MnHAsO<sub>3</sub> (P2<sub>1</sub>); r2SCAN+U; formation energy -1.51 eV per atom
Au<sub>2</sub>PdSn (P-6m2); r²SCAN; density 12.38 g/cm³; mean distance to the nearest neighbour 2.755 Å; lattice constant a 4.139 Å; mean distance from the Pd site to its 6 nearest neighbours 2.755 Å